Calculated properties

With MACE-MPA-0 (machine-learned potential), we obtain for MgZnPt6O8 in #200 a unit cell volume of 194.0 Å³ and a number of formula units Z of 1.
With DFT-PBE, we obtain for FePd9 in #187 a unit cell volume (10 atoms) of 151.1 Å³ and a volume per atom of 15.11 Å³.
Calculations on LiGeCl3 in #160 with r²SCAN+rVV10 yield a unit cell volume (hexagonal axes) of 378.8 Å³ and a number of formula units Z of 3.
With DFT-PBEsol, we obtain for tetrataenite (NiFe) a unit cell volume (2 atoms) of 21.54 Å³.